First-principles data

crystal & case & theory & remark & result \\
\hline
β-Si$_3$N$_4$/Si(111) interface with Al substituted for Si & at a coverage of 1.95 × 10¹⁴ atoms cm⁻² & HSE06 & includes band bending; an idealized interface; this method failed its lab check & potential step from the dopant (rise of Si3N4's bands against Si's) 0.23 eV \\
P_Si substitutional defect at the Si(110)-SiO$_2$ interface, graded-interface model & at a coverage of 1.59 × 10¹⁴ atoms cm⁻² & r²SCAN & a nearly equal site gives another shift; includes band bending; an idealized interface; this method failed its lab check & potential step from the dopant (rise of SiO2's bands against Si's) -0.60 eV \\